rhombohedral AuRhSe2 (space group R-3m, rhombohedral)
functional: GGA-PBEsol
unit cell volume (hexagonal axes, Z = 3): 258.1 Å³
volume per atom: 21.51 Å³

B2 WMo (space group Pm-3m, cubic)
functional: LDA
cell volume V: 30.36 Å³
number of atoms in the cell: 2

h-BN (space group P63/mmc, hexagonal)
functional: GFN1-xTB (tight binding)
unit-cell volume: 36.76 Å³
number of atoms in the cell: 4

tetragonal Hf2TiSiO8 (space group I-4m2, tetragonal)
functional: MACE-MPA-0 (machine-learned potential)
cell volume (24 atoms): 281.7 Å³

monoclinic VOCl (space group C2/m, monoclinic)
functional: r2SCAN+D3(BJ)
unit-cell volume: 192.7 Å³
number of atoms in the cell: 12

orthorhombic KHg2Cl5 (space group Immm, orthorhombic)
functional: GGA-PBEsol
unit cell volume: 397.2 Å³
number of atoms in the cell: 16

trigonal InGa4AlN6 (space group P3m1, trigonal)
functional: GFN1-xTB (tight binding)
cell volume V: 161.7 Å³
number of atoms in the cell: 12

hexagonal MgZnO2 (space group P-6m2, hexagonal)
functional: LDA
unit cell volume: 43.99 Å³
number of formula units Z: 1

monoclinic LiYbW2O8 (space group P2/c, monoclinic)
functional: HSEsol
conventional cell volume (Z = 2): 280.6 Å³
volume per atom: 11.69 Å³

tetragonal Tl2VCl5F (space group I4mm, tetragonal)
functional: r²SCAN
unit cell volume (Z = 2): 453.8 Å³

rhombohedral Ga4AlAs5 (space group R3m, rhombohedral)
functional: PET-OMAD-S (machine-learned potential)
conventional cell volume (hexagonal axes): 682.8 Å³
number of formula units Z: 3
volume per atom: 22.76 Å³

orthorhombic Y2S2Te (space group Immm, orthorhombic)
functional: LDA
unit-cell volume (Z = 2): 282.2 Å³
volume per atom: 28.22 Å³

monoclinic IrP2O5 (space group C2/c, monoclinic)
functional: r2SCAN+rVV10
unit-cell volume (32 atoms): 404.8 Å³
volume per atom: 12.65 Å³

PbTiO3 (space group R-3c)
functional: r²SCAN
unit cell volume (hexagonal axes): 365.4 Å³
number of formula units Z: 6
volume per atom: 12.18 Å³

orthorhombic AuRhGeSe4 (space group Imma, orthorhombic)
functional: GGA-PBEsol
unit cell volume: 598.6 Å³
number of atoms in the cell: 28

monoclinic AlGa3P2Sb2 (space group C2, monoclinic)
functional: GGA-PBEsol
cell volume V: 384.3 Å³
number of atoms in the cell: 16